r2SCAN run on UPaSbN2 (I4mm, #107) finished: unit-cell volume = 192.5 Å³, number of atoms in the cell = 10
r2SCAN run on magnesium fluosilicate (Pn-3, #201) finished: unit-cell volume = 369.9 Å³, number of formula units Z = 4, volume per atom = 11.56 Å³
r²SCAN+rVV10 run on AlY3Sb4 (Amm2, #38) finished: unit-cell volume (32 atoms) = 966.7 Å³
PBEsol run on Cd2Zn2Pd4Pt3NiSc4 (Fmm2, #42) finished: unit-cell volume (Z = 4) = 1008 Å³
PET-OMat-S (machine-learned potential) run on Co2CsSe2 (I4/mmm, #139) finished: unit-cell volume (10 atoms) = 225.1 Å³
PBEsol run on K2HgSiSSe3 (Cm) finished: unit-cell volume = 444.7 Å³, number of atoms in the cell = 16, volume per atom = 27.79 Å³
r²SCAN+rVV10 run on ZrMo2O8 (C2/m) finished: unit-cell volume = 313.9 Å³, number of atoms in the cell = 22
PET-MAD-S 1.6+D3(BJ) (machine-learned potential) run on zinc-blende aluminium antimonide finished: unit-cell volume (8 atoms) = 232.9 Å³
MACE-MPA-0 (machine-learned potential) run on Au2Ru2MoTa (Amm2, #38) finished: unit-cell volume = 193.5 Å³, number of formula units Z = 2, volume per atom = 16.12 Å³
PBEsol run on NiMgO2 (P4/mmm, #123) (remark: doubtful) finished: unit-cell volume (Z = 1) = 35.48 Å³
r²SCAN+U run on Cu2YO4 (C2/c, #15) finished: unit-cell volume (Z = 4) = 304.4 Å³
MACE-MPA-0 (machine-learned potential) run on CuAu3 (P4/mmm, #123) finished: unit-cell volume (4 atoms) = 66.43 Å³, volume per atom = 16.61 Å³
PBEsol run on Ga2InSc3N6 (C2, #5) finished: unit-cell volume (24 atoms) = 261.1 Å³
PBEsol run on bismuth iron oxide (R3c, #161) (remark: not the ground state) finished: unit-cell volume (hexagonal axes, Z = 6) = 345.5 Å³, volume per atom = 11.52 Å³
LAK run on BC8 elemental tin finished: unit-cell volume (16 atoms) = 566.2 Å³
r2SCAN run on Ag8Rh (I4/mmm, #139) finished: unit-cell volume (Z = 2) = 302.8 Å³, volume per atom = 16.82 Å³
r2SCAN run on CuGa3O6 (P21/c) finished: unit-cell volume = 383.6 Å³, number of formula units Z = 4, volume per atom = 9.590 Å³
r2SCAN run on EuSrLiPoO6 (Pc, #7) finished: unit-cell volume = 264.8 Å³, number of atoms in the cell = 20, volume per atom = 13.24 Å³
r2SCAN run on Nb4TaCN4 (I4mm, #107) finished: unit-cell volume (Z = 2) = 217.2 Å³, volume per atom = 10.86 Å³
PBE run on rock-salt hafnium(III) nitride (Fm-3m, #225) finished: unit-cell volume (8 atoms) = 93.71 Å³, volume per atom = 11.71 Å³
SevenNet-l3i5 (machine-learned potential) run on SnAl2SrO6 (P4/mmm, #123) finished: unit-cell volume = 107.2 Å³, number of formula units Z = 1
PBEsol run on Ag6Mg2B (Fm-3m, #225) finished: unit-cell volume = 588.3 Å³, number of formula units Z = 4
PBE run on BaMgF4 (Cmc21) finished: unit-cell volume = 365.8 Å³, number of formula units Z = 4
PBEsol run on Sc6In2CN (P4/mmm) finished: unit-cell volume = 177.7 Å³, number of formula units Z = 1, volume per atom = 17.77 Å³
PBEsol run on CsBa6TiRu4O18 (P-3m1) finished: unit-cell volume = 456.9 Å³, number of formula units Z = 1, volume per atom = 15.23 Å³
MACE-MPA-0 (machine-learned potential) run on Hf2AlCuO6 (R3, #146) finished: unit-cell volume (hexagonal axes, 30 atoms) = 338.5 Å³
r2SCAN run on Mo2TaN3 (P6_3/mmc, #194) finished: unit-cell volume = 122.9 Å³, number of formula units Z = 2, volume per atom = 10.24 Å³
PBE run on 2H-aluminium nitride finished: unit-cell volume (4 atoms) = 42.76 Å³
PET-OMAD-S (machine-learned potential) run on Ge3Pb6C (R3m) finished: unit-cell volume (hexagonal axes) = 920.4 Å³, number of formula units Z = 3
PBEsol run on Sc8Si7O24(PO4) (Cm) finished: unit-cell volume (88 atoms) = 1013 Å³
r2SCAN run on LaRu2Al3 (P6/mmm) finished: unit-cell volume = 107.9 Å³, number of formula units Z = 1
HSE06 run on In2Mg6N (Fm-3m, #225) finished: unit-cell volume (36 atoms) = 697.2 Å³